DFT results

[r2SCAN+rVV10] MnC₁₀O₂N₈H₈ (P-1): electrons per atom (filled shells, Mn 3d) = 5.1, band centre from the valence band top (filled shells, Mn 3d) = -1.81 eV, electrons per atom (filled shells, C 2p) = 2.4, band centre from the valence band top (filled shells, C 2p) = -5.85 eV, electrons per atom (filled shells, O 2p) = 4.6, band centre from the valence band top (filled shells, O 2p) = -4.19 eV
[r2SCAN+rVV10] Fr₂LiAmI₆ (Fm-3m): electrons per atom (filled shells, Am 6d) = 2.1, electrons per atom (filled shells, Am 5f) = 6.4, band centre from the valence band top (filled shells, Am 5f) = -0.92 eV, electrons per atom (filled shells, I 5p) = 5.4, band centre from the valence band top (filled shells, I 5p) = -1.60 eV
[DFT (r2SCAN)] LaYAu₂Ga₂ (P-3m1): electrons per atom (filled shells, Au 5d) = 9.5, band centre from the Fermi level (filled shells, Au 5d) = -5.03 eV, electrons per atom (filled shells, Ga 4s) = 1.3, band centre from the Fermi level (filled shells, Ga 4s) = -6.45 eV, electrons per atom (filled shells, Ga 4p) = 2.5, band centre from the Fermi level (filled shells, Ga 4p) = -2.26 eV
[DFT (r2SCAN)] Ba₁₂Ag₆Ga (Im-3): electrons per atom (filled shells, Ga 4p) = 3.5, band centre from the Fermi level (filled shells, Ga 4p) = -0.51 eV
[DFT (r2SCAN)] CaW₂Si₂C (P4/mmm): electrons per atom (filled shells, W 5d) = 5.1, band centre from the Fermi level (filled shells, W 5d) = -3.40 eV, electrons per atom (filled shells, Si 3p) = 3.1, band centre from the Fermi level (filled shells, Si 3p) = -3.73 eV, electrons per atom (filled shells, C 2p) = 3.3, band centre from the Fermi level (filled shells, C 2p) = -4.68 eV
[DFT (r2SCAN)] CsBaPO₄ (Pnma): electrons per atom (filled shells, O 2p) = 5.2, band centre from the valence band top (filled shells, O 2p) = -1.97 eV
[DFT (r2SCAN)] SrLa₂ZrO₆ (R3): electrons per atom (filled shells, La 5d) = 1.2, band centre from the valence band top (filled shells, La 5d) = -1.94 eV, electrons per atom (filled shells, La 4f) = 0.2, band centre from the valence band top (filled shells, La 4f) = -1.03 eV, electrons per atom (filled shells, Zr 4d) = 1.8, band centre from the valence band top (filled shells, Zr 4d) = -2.34 eV
[DFT (r2SCAN)] IrO(PO₄) (C2/c): electrons per atom (filled shells, Ir 5d) = 6.4, band centre from the Fermi level (filled shells, Ir 5d) = -4.31 eV, electrons per atom (filled shells, P 3p) = 1.0, band centre from the Fermi level (filled shells, P 3p) = -6.42 eV, electrons per atom (filled shells, O 2p) = 4.9, band centre from the Fermi level (filled shells, O 2p) = -4.32 eV
[r2SCAN+rVV10] PtIrTe₆ (R-3): electrons per atom (filled shells, Pt 5d) = 8.8, band centre from the Fermi level (filled shells, Pt 5d) = -4.37 eV, electrons per atom (filled shells, Ir 5d) = 8.0, band centre from the Fermi level (filled shells, Ir 5d) = -3.43 eV, electrons per atom (filled shells, Te 5s) = 1.9, band centre from the Fermi level (filled shells, Te 5s) = -11.78 eV
[DFT (r2SCAN)] Ba₄Pt₂Ag₅ (P2/m): electrons per atom (filled shells, Ba 5p) = 6.0, band centre from the Fermi level (filled shells, Ba 5p) = -13.86 eV, electrons per atom (filled shells, Pt 5d) = 9.4, band centre from the Fermi level (filled shells, Pt 5d) = -2.57 eV, electrons per atom (filled shells, Ag 4d) = 9.9, band centre from the Fermi level (filled shells, Ag 4d) = -4.73 eV
[DFT (r2SCAN)] Sc₂ZrRh₃Si₃ (Amm2): electrons per atom (filled shells, Si 3p) = 3.0, band centre from the Fermi level (filled shells, Si 3p) = -3.37 eV
[DFT (r2SCAN)] Sc₂FeAl₄Si₂ (I4/mmm): electrons per atom (filled shells, Si 3p) = 3.2, band centre from the Fermi level (filled shells, Si 3p) = -3.01 eV
[r2SCAN+rVV10] PdMo(NH3)4O4 (I41/amd): electrons per atom (filled shells, N 2p) = 4.3, band centre from the valence band top (filled shells, N 2p) = -5.59 eV, electrons per atom (filled shells, H 1s) = 0.4, band centre from the valence band top (filled shells, H 1s) = -6.78 eV
[DFT (r2SCAN)] La₃Cu₂Al₂ (Immm): electrons per atom (filled shells, Al 3p) = 2.2, band centre from the Fermi level (filled shells, Al 3p) = -1.54 eV
[DFT (r2SCAN)] La₂Ni₂Cu₃ (C2/m): electrons per atom (filled shells, Cu 3d) = 9.7, band centre from the Fermi level (filled shells, Cu 3d) = -3.09 eV
[DFT (r2SCAN)] Sc₈PSe₃S₄ (R-3m): electrons per atom (filled shells, Sc 3d) = 2.0, band centre from the Fermi level (filled shells, Sc 3d) = -3.44 eV, electrons per atom (filled shells, P 3p) = 4.1, band centre from the Fermi level (filled shells, P 3p) = -3.72 eV, electrons per atom (filled shells, Se 4p) = 4.8, band centre from the Fermi level (filled shells, Se 4p) = -4.92 eV
[DFT (r2SCAN)] Y₆Pt₂Se₃S (C2/m): electrons per atom (filled shells, Y 4d) = 2.0, band centre from the Fermi level (filled shells, Y 4d) = -3.18 eV, electrons per atom (filled shells, Pt 5d) = 8.9, band centre from the Fermi level (filled shells, Pt 5d) = -3.81 eV, electrons per atom (filled shells, Se 4p) = 4.7, band centre from the Fermi level (filled shells, Se 4p) = -4.39 eV
[DFT (r2SCAN)] Zr₂PdSb₃ (P-4m2): electrons per atom (filled shells, Zr 4d) = 3.1, band centre from the Fermi level (filled shells, Zr 4d) = -2.11 eV, electrons per atom (filled shells, Pd 4d) = 9.3, band centre from the Fermi level (filled shells, Pd 4d) = -3.18 eV, electrons per atom (filled shells, Sb 5s) = 1.6, band centre from the Fermi level (filled shells, Sb 5s) = -9.35 eV
[r2SCAN+U] Ba₄MnRuO₈ (Cmmm): electrons per atom (filled shells, O 2p) = 5.2, band centre from the valence band top (filled shells, O 2p) = -2.81 eV
[r2SCAN+rVV10] BiCdO₂At (P2₁/m): electrons per atom (filled shells, Bi 6s) = 1.7, band centre from the valence band top (filled shells, Bi 6s) = -8.88 eV, electrons per atom (filled shells, Bi 6p) = 1.5, band centre from the valence band top (filled shells, Bi 6p) = -3.76 eV, electrons per atom (filled shells, Cd 4d) = 9.9, band centre from the valence band top (filled shells, Cd 4d) = -7.54 eV
[r2SCAN+U] Rb3Co2PaO6 (C2/m): electrons per atom (filled shells, Pa 5f) = 1.6, band centre from the valence band top (filled shells, Pa 5f) = -1.95 eV, electrons per atom (filled shells, O 2p) = 5.0, band centre from the valence band top (filled shells, O 2p) = -2.35 eV
[DFT (r2SCAN)] La3Rh2Cu2Ge2Si2 (Immm): electrons per atom (filled shells, La 5d) = 2.2, band centre from the Fermi level (filled shells, La 5d) = -2.46 eV, electrons per atom (filled shells, La 4f) = 0.2, band centre from the Fermi level (filled shells, La 4f) = -1.97 eV, electrons per atom (filled shells, Rh 4d) = 8.3, band centre from the Fermi level (filled shells, Rh 4d) = -3.29 eV
[r2SCAN+rVV10] C₁₄H₁₅N₅O₄ (P-1): electrons per atom (filled shells, C 2p) = 2.7, band centre from the valence band top (filled shells, C 2p) = -5.85 eV, electrons per atom (filled shells, H 1s) = 0.7, band centre from the valence band top (filled shells, H 1s) = -6.47 eV, electrons per atom (filled shells, O 2p) = 4.4, band centre from the valence band top (filled shells, O 2p) = -4.65 eV
[DFT (r2SCAN)] Fe2Ni9Pd (P4/mmm): electrons per atom (filled shells, Fe 3d) = 6.6, band centre from the Fermi level (filled shells, Fe 3d) = -3.66 eV, electrons per atom (filled shells, Ni 3d) = 8.8, band centre from the Fermi level (filled shells, Ni 3d) = -2.33 eV, electrons per atom (filled shells, Pd 4d) = 9.4, band centre from the Fermi level (filled shells, Pd 4d) = -3.59 eV
[DFT (r2SCAN)] Y₂Pt₆Ge (C2/m): electrons per atom (filled shells, Y 4d) = 2.0, band centre from the Fermi level (filled shells, Y 4d) = -3.32 eV, electrons per atom (filled shells, Pt 5d) = 9.0, band centre from the Fermi level (filled shells, Pt 5d) = -3.51 eV, electrons per atom (filled shells, Ge 4s) = 1.3, band centre from the Fermi level (filled shells, Ge 4s) = -10.28 eV
[DFT (r2SCAN)] Mn₂NbGa (P4/mmm): electrons per atom (filled shells, Mn 3d) = 5.6, band centre from the Fermi level (filled shells, Mn 3d) = -3.03 eV, electrons per atom (filled shells, Nb 4d) = 4.4, band centre from the Fermi level (filled shells, Nb 4d) = -2.58 eV, electrons per atom (filled shells, Ga 4s) = 1.3, band centre from the Fermi level (filled shells, Ga 4s) = -7.32 eV
[DFT (r2SCAN)] TiRhGa₅ (P4/mmm): electrons per atom (filled shells, Ti 3d) = 3.0, band centre from the Fermi level (filled shells, Ti 3d) = -2.15 eV, electrons per atom (filled shells, Rh 4d) = 8.4, band centre from the Fermi level (filled shells, Rh 4d) = -3.45 eV, electrons per atom (filled shells, Ga 4s) = 1.0, band centre from the Fermi level (filled shells, Ga 4s) = -7.22 eV
[DFT (r2SCAN)] BaMg₂Ag₂Ga₂ (R-3m): electrons per atom (filled shells, Ba 5p) = 6.0, band centre from the Fermi level (filled shells, Ba 5p) = -13.67 eV, electrons per atom (filled shells, Ag 4d) = 9.8, band centre from the Fermi level (filled shells, Ag 4d) = -5.10 eV, electrons per atom (filled shells, Ga 4s) = 1.6, band centre from the Fermi level (filled shells, Ga 4s) = -5.91 eV
[DFT (r2SCAN)] fcc platinum: electrons per atom (filled shells, Pt 5d) = 8.9, band centre from the Fermi level (filled shells, Pt 5d) = -3.41 eV
[DFT (r2SCAN)] YZrCu (C2/m): electrons per atom (filled shells, Y 4d) = 2.2, band centre from the Fermi level (filled shells, Y 4d) = -1.67 eV, electrons per atom (filled shells, Zr 4d) = 3.2, band centre from the Fermi level (filled shells, Zr 4d) = -1.25 eV, electrons per atom (filled shells, Cu 3d) = 9.7, band centre from the Fermi level (filled shells, Cu 3d) = -3.41 eV
[DFT (r2SCAN)] Ra2SrReO6 (R-3): electrons per atom (filled shells, Re 5d) = 4.0, band centre from the valence band top (filled shells, Re 5d) = -6.27 eV, electrons per atom (filled shells, O 2p) = 5.1, band centre from the valence band top (filled shells, O 2p) = -4.32 eV
[r2SCAN+rVV10] Cs₂Mn₃Te₄ (Ibam): electrons per atom (filled shells, Te 5p) = 5.0, band centre from the valence band top (filled shells, Te 5p) = -1.83 eV